Simulation summary

We ran DFT-PBEsol on the (112̄0) facet of rhombohedral BaPt₃ (R3̄m) (4.5 Å film) and found that its surface energy γ is 1.45 J/m². When BaIrGa3 (Pm-3m) is calculated with DFT (r2SCAN), the unscreened free-carrier plasma energy ħω_p is 2.37 eV, the lowest plasmon energy is 12.78 eV, the total solar absorptance of an opaque surface is 56 %, the luminous transmittance of a 10 nm thick film is 29 % and the mean imaginary part of the interband dielectric function from 800 to 2500 nm is 16. We ran r²SCAN+rVV10 shifted to the HSE06 gap on Ta3Br7 (Cmce) and found that its computed onset energy in excess of the band gap Eg is 0.02 eV, its direct-transition absorption onset at α = 10 × 10⁴ cm⁻¹ is 1.79 eV, its absorption coefficient at 589 nm from direct transitions is 30 per μm and its η_max of an ideal 0.5 μm thick solar cell (direct transitions only) is 26.0 %. We ran r²SCAN+rVV10 on rhombohedral La₄Ir₂Ag (R3̄m) and found that its absorption cross section per unit volume of a small sphere in water from 400 to 700 nm is 20 μm²/μm³ and its absorption cross section per unit volume of a small sphere in water from 700 to 1350 nm is 5.8 μm²/μm³. We ran HSE06+SOC on the Ga₀.₅₆₂₅Al₀.₄₃₇₅Sb/In₀.₃₇₅Al₀.₆₂₅P₀.₁₈₇₅Sb₀.₈₁₂₅ interface, pseudomorphic on GaSb(001) and found that its conduction band offset Ec(In₀.₃₇₅Al₀.₆₂₅P₀.₁₈₇₅Sb₀.₈₁₂₅) − Ec(Al₀.₄₃₇₅Ga₀.₅₆₂₅Sb) is 0.048 eV, its valence band offset Ev(Al₀.₄₃₇₅Ga₀.₅₆₂₅Sb) − Ev(In₀.₃₇₅Al₀.₆₂₅P₀.₁₈₇₅Sb₀.₈₁₂₅) is 0.160 eV, its computed band gap of Ga0.5625Al0.4375Sb is 1.120 eV and its computed band gap of In₀.₃₇₅Al₀.₆₂₅P₀.₁₈₇₅Sb₀.₈₁₂₅ is 1.327 eV. When triclinic CoVO₃ (P1̄) is calculated with r²SCAN+U, the √⟨u²⟩ per Cartesian component for Co at 0 K is 0.040 angstrom, the √⟨u²⟩ per Cartesian component for V at 0 K is 0.038 angstrom and the √⟨u²⟩ per Cartesian component for O at 0 K is 0.053 angstrom. When tetragonal Y₂Pd₄GaSi₃ (P4̄m2) is calculated with DFT (r2SCAN), the 4d-projected local density of states at the Fermi level per eV per yttrium atom is 0.73, the 4d-projected local density of states at the Fermi level per eV per palladium atom is 0.27, the 4s-projected local density of states at the Fermi level per eV per gallium atom is 0.035, the 4p-projected local density of states at the Fermi level per eV per gallium atom is 0.37 and the 3p-projected local density of states at the Fermi level per eV per silicon atom is 0.43. When LaPdBr (P-3m1) is calculated with r²SCAN+rVV10, the 4p-projected electron count per Br site in the occupied bands is 5.3 and the centroid of the occupied Br 4p PDOS (E_VBM = 0) is -4.20 eV. When monoclinic K₄PtO₄ (C2/m) is calculated with DFT (r2SCAN), the max. atomic-sphere spin moment ms is 0.66 Bohr magnetons. When tetragonal TaRh₂Zn (I4/mmm) is calculated with PBEsol+SOC, the ħω_max is 30 meV. When monoclinic SnHf₄O₉ (C2) is calculated with AM05, the hole effective mass mh* harmonically averaged over directions is 2.259 m_e. We ran DFT (r2SCAN) on chalcopyrite CaGeN₂ (remark: has imaginary modes) and found that its softest phonon mode frequency (negative if unstable) is -39 1/cm, its high-frequency edge of the phonon DOS is 822 1/cm and its highest LO phonon frequency at Γ is 822 1/cm. When C17H12BrF5N2 (P1) is calculated with r²SCAN+rVV10, the closest C–H contact distance is 1.07 angstrom, the closest C–F contact distance is 1.33 angstrom, the closest C–N contact distance is 1.33 angstrom, the shortest C–C bond length is 1.36 angstrom and the closest H–Br contact distance is 2.57 angstrom. We ran DFT (r2SCAN) on orthorhombic TiCo₂Sn₂ (Pmmn) and found that its average volume of titanium atoms by Bader partitioning is 10.6 Å3, its average volume of cobalt atoms by Bader partitioning is 15.0 Å3 and its average volume of tin atoms by Bader partitioning is 20.7 Å3. When rhombohedral Mg₃In₂Se₆ (R3) is calculated with r²SCAN+rVV10, the mean on-site interatomic force constant (IFC) for Mg is 101 N/m, the mean on-site interatomic force constant (IFC) for In is 140 N/m and the mean on-site interatomic force constant (IFC) for Se is 114 N/m. We ran DFT (r2SCAN) on orthorhombic Ti₂MnIr₂AuGa₂ (Pmm2) and found that its density of states at the Fermi level is 0.24 per eV per atom.